{"formula": "Ni3Co", "sg": "No. 194", "xc": "PBEsol", "cell volume V (Z = 2) [Å³]": 83.16}